formula, symmetry, case, method, remark, result
rhombohedral RhPuF6, R-3, -, r2SCAN, -, magnetisation 0.48 T
orthorhombic CoNi2P, Pnma, -, r2SCAN, -, states at the Fermi level per eV per atom of its element (Co 3d) 0.50; states at the Fermi level per eV per atom of its element (Ni 3d) 0.32; states at the Fermi level per eV per atom of its element (P 3p) 0.19
La8RuIn2, C2/m, -, r2SCAN, -, resistivity times mean free path along worst axis 32.4 ×10⁻¹⁶ Ω m²
tetragonal Au2CuAl, P4/mmm, -, PBEsol, -, energy of formation -0.27 eV/atom
tetragonal SrMgBiF, P4/nmm, hole carriers, r²SCAN+SOC, "The undoped crystal's own electrons and holes change the coefficient by 10 μV/K or more up to 10¹⁸ per cm³ at 900 K, and the second set's often at heavier doping and lower temperature too. Those values hang on the gap, and on giving electrons and holes the same relaxation time. r2SCAN usually makes a gap too narrow. HSE06 gives these bands a gap of 0.78 eV", Seebeck coefficient at 600 K (doping 1e+18 per cm³) 531 μV/K; Seebeck coefficient at 600 K (doping 1e+19 per cm³) 335 μV/K; Seebeck coefficient at 600 K (doping 1e+20 per cm³) 156 μV/K; Seebeck coefficient at 600 K (doping 1e+21 per cm³) 84 μV/K
orthorhombic Mn2PuSe4, Cmcm, -, r2SCAN, -, "band centre from the Fermi level (filled shells, Se 4p) -3.05 eV"
Ti5SbP2, I4/mcm, -, r2SCAN, -, elastic constant (C11) 294 GPa; elastic constant (C12) 62.4 GPa; elastic constant (C13) 83.3 GPa; elastic constant (C33) 257 GPa; elastic constant (C44) 101 GPa; elastic constant (C66) 87.2 GPa
tetragonal CaNd2B15H2, I4/mmm, -, r2SCAN, -, density 4.09 g/cm³; energy above competing phases 23 meV/atom; states at Fermi level 0.08 per eV per atom